* tetragonal MnNi7As2 in I4/mmm: r2SCAN meta-GGA epitaxial strain on Si(111) (best simple match) 6.2 %